Simulation summary

According to spin-polarised G0W0@HSE06 (with r²SCAN+U's spin-orbit coupling added), Li5Nb2O8 (P1) (start: HSE06) has a conduction-band-edge exchange splitting ΔEex (G₀W₀/HSE06 + SOC) of 3.66 eV and an E(lowest empty d) − E_CBM (G₀W₀/HSE06 + SOC) of 3.63 eV.

According to spin-polarised G0W0@HSE06 (with r²SCAN+U's spin-orbit coupling added), Sr2CuTeO6 (I4/m) has a conduction-band-edge exchange splitting ΔEex (G₀W₀/HSE06 + SOC) of 0.00 eV, a fundamental gap from one-shot GW on top of HSE06 including spin–orbit effects of 4.62 eV and an E(lowest empty d) − E_CBM (G₀W₀/HSE06 + SOC) of 0.00 eV.